1. NiZnAl4 (I41/amd, #141): r²SCAN (remark: metallic, and in good metals electrons carry most of the heat) electronic thermal conductivity κe at 300 K estimated using the Wiedemann-Franz law 110 W/(m·K), ratio of bulk to shear moduli (K/G) 1.79, longitudinal speed of sound 6.66 km/s, shear sound velocity 3.77 km/s, average sound velocity 4.19 km/s, Debye temperature 495 K, minimum lattice thermal conductivity 1.2 W/(m·K)
2. PdPt2Zn3 (P4/mmm): r²SCAN (remark: metallic, and in good metals electrons carry most of the heat) electronic thermal conductivity κe at 300 K estimated using the Wiedemann-Franz law 210 W/(m·K), ratio of bulk to shear moduli (K/G) 2.66, longitudinal speed of sound 4.52 km/s, shear sound velocity 2.26 km/s, average sound velocity 2.53 km/s, Debye temperature 313 K, minimum lattice thermal conductivity 0.86 W/(m·K)
3. La2Pd2Sn (Immm): r²SCAN (remark: metallic, and in good metals electrons carry most of the heat) electronic thermal conductivity κe at 300 K estimated using the Wiedemann-Franz law 15 W/(m·K), ratio of bulk to shear moduli (K/G) 3.05, longitudinal speed of sound 3.76 km/s, shear sound velocity 1.80 km/s, average sound velocity 2.02 km/s, Debye temperature 207 K, minimum lattice thermal conductivity 0.49 W/(m·K)
4. Ta2Cu (I4/mcm, #140): r²SCAN (remark: metallic, and in good metals electrons carry most of the heat) electronic thermal conductivity κe at 300 K estimated using the Wiedemann-Franz law 18 W/(m·K), ratio of bulk to shear moduli (K/G) 2.14, longitudinal speed of sound 4.82 km/s, shear sound velocity 2.59 km/s, average sound velocity 2.89 km/s, Debye temperature 343 K, minimum lattice thermal conductivity 0.88 W/(m·K)
5. BaNiSnGe2 (I4mm, #107): r²SCAN (remark: metallic, and in good metals electrons carry most of the heat) electronic thermal conductivity κe at 300 K estimated using the Wiedemann-Franz law 40 W/(m·K), ratio of bulk to shear moduli (K/G) 1.76, longitudinal speed of sound 4.23 km/s, shear sound velocity 2.41 km/s, average sound velocity 2.68 km/s, Debye temperature 284 K, minimum lattice thermal conductivity 0.64 W/(m·K)
6. Ti2ZnN MAX phase, calculated at 300 K: r²SCAN (remark: metallic, and in good metals electrons carry most of the heat; the lattice part leaves out scattering by electrons, so may be too high) electronic thermal conductivity κe at 300 K estimated using the Wiedemann-Franz law 21 W/(m·K), lattice thermal conductivity along the a axis 9.8 W/(m·K), κph ∥ b 9.8 W/(m·K), lattice part of the thermal conductivity along c 7.9 W/(m·K)
7. ThAu2 (P6/mmm, #191): r²SCAN (remark: metallic, and in good metals electrons carry most of the heat) electronic thermal conductivity κe at 300 K estimated using the Wiedemann-Franz law 34 W/(m·K), ratio of bulk to shear moduli (K/G) 3.29, longitudinal speed of sound 3.28 km/s, shear sound velocity 1.52 km/s, average sound velocity 1.72 km/s, Debye temperature 180 K, minimum lattice thermal conductivity 0.44 W/(m·K)
8. YSc3Zn4 (P4/mmm): r²SCAN (remark: metallic, and in good metals electrons carry most of the heat) electronic thermal conductivity κe at 300 K estimated using the Wiedemann-Franz law 22 W/(m·K), ratio of bulk to shear moduli (K/G) 1.69, longitudinal speed of sound 5.18 km/s, shear sound velocity 2.98 km/s, average sound velocity 3.31 km/s, Debye temperature 366 K, minimum lattice thermal conductivity 0.85 W/(m·K)
9. Zr10Ga6N (P-31m, #162): r²SCAN (remark: metallic, and in good metals electrons carry most of the heat) electronic thermal conductivity κe at 300 K estimated using the Wiedemann-Franz law 4.2 W/(m·K), ratio of bulk to shear moduli (K/G) 1.99, longitudinal speed of sound 5.41 km/s, shear sound velocity 2.97 km/s, average sound velocity 3.31 km/s, Debye temperature 369 K, minimum lattice thermal conductivity 0.89 W/(m·K)
10. YPtAs (P63/mmc): r²SCAN (remark: metallic, and in good metals electrons carry most of the heat) electronic thermal conductivity κe at 300 K estimated using the Wiedemann-Franz law 17 W/(m·K), ratio of bulk to shear moduli (K/G) 2.48, longitudinal speed of sound 4.36 km/s, shear sound velocity 2.23 km/s, average sound velocity 2.50 km/s, Debye temperature 274 K, minimum lattice thermal conductivity 0.66 W/(m·K)
11. Sc4GaS2 (Cmcm, #63): r²SCAN (remark: metallic, and in good metals electrons carry most of the heat) electronic thermal conductivity κe at 300 K estimated using the Wiedemann-Franz law 8.1 W/(m·K), ratio of bulk to shear moduli (K/G) 1.84, longitudinal speed of sound 6.41 km/s, shear sound velocity 3.60 km/s, average sound velocity 4.01 km/s, Debye temperature 443 K, minimum lattice thermal conductivity 1.0 W/(m·K)
12. La4SnTe3 (I4/mmm): r²SCAN+rVV10 (remark: metallic, and in good metals electrons carry most of the heat) electronic thermal conductivity at 300 K from the Wiedemann–Franz law (r2SCAN) 26 W/(m·K), ratio of bulk to shear moduli (K/G) 1.89, longitudinal speed of sound 3.92 km/s, shear sound velocity 2.18 km/s, average sound velocity 2.43 km/s, Debye temperature 223 K, minimum lattice thermal conductivity 0.44 W/(m·K)
13. Sc2ZrAl6 (P6/mmm, #191): r²SCAN (remark: metallic, and in good metals electrons carry most of the heat) electronic thermal conductivity κe at 300 K estimated using the Wiedemann-Franz law 51 W/(m·K), ratio of bulk to shear moduli (K/G) 1.26, longitudinal speed of sound 7.61 km/s, shear sound velocity 4.73 km/s, average sound velocity 5.21 km/s, Debye temperature 591 K, minimum lattice thermal conductivity 1.4 W/(m·K)
14. CsCl-type IrGa (Pm-3m, #221): r²SCAN (remark: metallic, and in good metals electrons carry most of the heat) Wiedemann-Franz electronic thermal conductivity κel at 300 K in PBEsol with spin-orbit coupling 59 W/(m·K), ratio of bulk to shear moduli (K/G) 3.56, longitudinal speed of sound 4.64 km/s, shear sound velocity 2.10 km/s, average sound velocity 2.37 km/s, Debye temperature 293 K, minimum lattice thermal conductivity 0.85 W/(m·K)
15. Ti4CN3 (Pm-3m, #221), calculated at 300 K: r²SCAN (remark: metallic, and in good metals electrons carry most of the heat; the lattice part leaves out scattering by electrons, so may be too high) electronic thermal conductivity κe at 300 K estimated using the Wiedemann-Franz law 43 W/(m·K), lattice thermal conductivity (kL) 41 W/(m·K), κL (isotopically pure) 44 W/(m·K), lattice contribution to the thermal conductivity with 100 nm grains 19 W/(m·K), lattice heat diffusivity 13 mm²/s, isochoric heat capacity per unit volume 3.10 MJ/(m³ K), anharmonic phonon line width in % of frequency (heat-capacity-weighted average) 0.95
16. RhCu5 (R32, #155): r²SCAN (remark: metallic, and in good metals electrons carry most of the heat) electronic thermal conductivity κe at 300 K estimated using the Wiedemann-Franz law 110 W/(m·K), ratio of bulk to shear moduli (K/G) 3.22, longitudinal speed of sound 5.08 km/s, shear sound velocity 2.38 km/s, average sound velocity 2.68 km/s, Debye temperature 349 K, minimum lattice thermal conductivity 1.0 W/(m·K)